DFT results

MgCdZn4P4 (C2/m) was studied in DFT (PBEsol), where its unit cell volume equals 348.1 Å³ and its number of atoms in the cell equals 20. HfRhZn3 (P2_1/m) was studied in DFT (r2SCAN), where its unit cell volume (Z = 2) equals 153.8 Å³. Within DFT (r2SCAN), Cd2ZnGe (F-43m) is found to have a unit cell volume (Z = 4) of 316.5 Å³. MgZrZn (P4/nmm) was studied in PET-MAD-S 1.6 (machine-learned potential) (remark: doubtful: it relaxed to a cell whose proportions differ from the given one's by over 8%), where its unit cell volume equals 117.9 Å³ and its number of formula units Z equals 2. Within hybrid DFT (HSE06), BaZn7O8 (P3m1) is found to have a unit cell volume (Z = 1) of 211.2 Å³. Within r²SCAN+D4, AsN3S20Cl4 (Pm) is found to have a unit cell volume of 777.0 Å³ and a number of formula units Z of 1. Te4O4Se3S (Cm) was studied in MACE-MPA-0+D3(BJ) (machine-learned potential), where its unit cell volume equals 504.5 Å³ and its number of atoms in the cell equals 24. C14 TaMn2 was studied in r²SCAN+D3, where its unit cell volume equals 167.6 Å³ and its number of formula units Z equals 4. Within DFT (PBEsol), CuAu-ordered GaP0.5As0.5 is found to have a unit cell volume of 85.33 Å³, a number of atoms in the cell of 4 and a volume per atom of 21.33 Å³. ZrOS (P6_3mc) was studied in r²SCAN+D3(BJ), where its unit cell volume equals 95.55 Å³, its number of formula units Z equals 2 and its volume per atom equals 15.92 Å³. MgHfP2 (R-3m) was studied in hybrid DFT (HSE06), where its unit cell volume (hexagonal axes) equals 224.4 Å³ and its number of atoms in the cell equals 12. Within GFN1-xTB (tight binding), ZrS3 (P21/m) (remark: doubtful: it relaxed to a cell whose proportions differ from the given one's by over 8%) is found to have a unit cell volume of 151.7 Å³ and a number of atoms in the cell of 8. Within DFT (r2SCAN), SiO2 (C2/m) is found to have a unit cell volume (Z = 24) of 1359 Å³ and a volume per atom of 18.87 Å³. Within DFT (PBEsol), GeTl2S4 (C2/m) is found to have a unit cell volume of 313.4 Å³ and a number of atoms in the cell of 14. Nb5Te8 (P2/m) was studied in r²SCAN+rVV10, where its unit cell volume equals 332.2 Å³ and its number of atoms in the cell equals 13. BaTi2Se5 (P-3m1) was studied in r²SCAN+rVV10, where its unit cell volume equals 784.0 Å³, its number of atoms in the cell equals 32 and its volume per atom equals 24.50 Å³. Tl3Cr2UTe6 (C2/m) was studied in r²SCAN+rVV10, where its unit cell volume equals 733.4 Å³ and its number of formula units Z equals 2. HfCo2Ni2Ga3 (P-4m2) was studied in DFT (r2SCAN), where its unit cell volume (8 atoms) equals 101.1 Å³. Si2GeSn (P-4m2) was studied in DFT (r2SCAN), where its unit cell volume equals 96.63 Å³, its number of formula units Z equals 1 and its volume per atom equals 24.16 Å³. W3AlC2 (P6_3/mmc) was studied in MACE-MPA-0 (machine-learned potential), where its unit cell volume equals 147.0 Å³ and its number of formula units Z equals 2. Mg2CoMnO5 (Ima2) was studied in PBE+U, where its unit cell volume (Z = 4) equals 382.0 Å³. TiZrInGa (P4mm) was studied in DFT (r2SCAN), where its unit cell volume equals 74.92 Å³ and its number of formula units Z equals 1. Within AM05, Mn3GaN (Pm-3m) is found to have a unit cell volume of 51.93 Å³ and a number of atoms in the cell of 5. Al3PSb2 (Pmm2) was studied in DFT (r2SCAN), where its unit cell volume equals 314.1 Å³ and its number of formula units Z equals 2.